When Ir3Ag on amorphous HfO2 is calculated with r2SCAN (remark: a learned potential made the glass), the work function of the separated electrode is 4.25 eV and the ideal work of separation with unrelaxed surfaces is 1.15 J m⁻².

We ran r2SCAN on a neutral vacancy on the Sr sublattice (VSr) in Sr3RhIn3Sn2 (#157) (simulation box of 27 atoms) and found that its mean radial shift ⟨Δr⟩ of the defect's first neighbours (negative if inward) is -0.039 angstrom and its maximum host-atom displacement is 0.089 angstrom.

We ran r2SCAN on Ba2Cu2O5 (#33) (at T = 300 K) and found that its κL ∥ a (within one 100 nm grain) is 1.6 W m⁻¹ K⁻¹, its single-grain lattice thermal conductivity κl (b axis, 100 nm grain) is 1.8 W m⁻¹ K⁻¹ and its c-axis lattice thermal conductivity of a single 100 nm grain is 1.6 W m⁻¹ K⁻¹.

We ran r2SCAN on Zr2FeCu (P4/mmm) and found that its R(450 nm) is 45 %, its R(550 nm) is 48 %, its R(633 nm) is 49 % and its R(650 nm) is 49 %.

We ran r2SCAN+rVV10 on monoclinic Nb2Se3(10-1) on top of cubic LaNi2(100) and found that its W_sep is 1.69 J m⁻², its closest atomic contact across the interface is 2.29 angstrom and its contact potential across the interface is 1.42 eV.

When a neutral Sn vacancy (next to 4 Ge) in SnSiGe2 (Amm2) (32-atom cell) is calculated with HSE06 (remark: doubtful: the cell, or its vacuum, may be too small for this result), the calculated HOMO-LUMO energy gap ΔEHL is 0.138 eV.

We ran r2SCAN on Zr2TiMoN4 (#10) (biaxial ε∥ = +3%, (100) plane) and found that its distance from Ti to its farthest first-shell neighbor is 2.204 angstrom and its lattice strain Δd/d0 of the (100) planes is -2.339 %.

When La2Ni4CuGe3 (#115) is calculated with r2SCAN, the shear modulus is 38.1 GPa, the E-modulus is 104 GPa, the Poisson ratio is 0.36, the D_calc is 7.84 g/cc, the B is 121 GPa and the universal elastic anisotropy (AU) is 1.1.

When Sr2CaNbO6 (#14) is calculated with r2SCAN, the ΔEf is -2.97 eV per atom.

We ran r2SCAN on Sc5CS4 (I4/m) and found that its R(450 nm) is 24 %, its R(550 nm) is 13 %, its R(633 nm) is 18 % and its R(650 nm) is 20 %.

When C12H32Au2Cl8N2O6 (#2) is calculated with r2SCAN+rVV10, the effective mass of holes in the [1−10] direction is 12 m_0.

When Ti4Pd2Zn5 (#10) is calculated with r2SCAN, the Zn–Zn nearest-neighbor distance is 2.54 angstrom, the shortest Pd–Zn bond length is 2.58 angstrom and the shortest Ti–Pd bond length is 2.69 angstrom.